Computed values

rhombohedral Zr2Mn3Ni (R-3m, rhombohedral) by r²SCAN => epitaxial strain on Ni(111) (best simple symmetry-preserving lattice match) 5.8 %